## CoFe5O8 in C2/m
HSE06 results
net moment: 7.0 μB per formula unit

## Y$_2$GeTe$_4$ in R$\bar{3}$m
r²SCAN+rVV10 results
net moment: 0.00 μB per formula unit

## Zn$_8$CrSn$_3$O$_2$N$_{10}$ in Pc
r²SCAN results
net moment: 0.00 μB per formula unit

## KVF3 in R-3m
PBE0 results
net moment: 0.00 μB per formula unit

## MnFe$_6$Ga in P$\bar{6}$m2
r²SCAN results
net moment: 20.16 μB per formula unit

## Ca$_2$ZrBr$_6$ in P2$_1$/m
r²SCAN+rVV10 results
remark: the magnetic order is undecided
net moment: 0.00 μB per formula unit

## Co$_6$PtNi in P$\bar{6}$m2
WC results
net moment: 10.88 μB per formula unit

## Y2Ni2In in P4/mbm
GGA-PBE results
net moment: 0.00 μB per formula unit

## Ag5Mg2F7 in Cmmm
r²SCAN results
net moment: 0.00 μB per formula unit

## Rb4SeS5 in Pmc21
r²SCAN+rVV10 results
net moment: 0.00 μB per formula unit

## NdB in Cmcm
vdW-DF3-opt2 results
remark: 4f moments left out
net moment: 0.00 μB per formula unit

## GeBr4 in I-43m
r²SCAN+rVV10 results
net moment: 0.00 μB per formula unit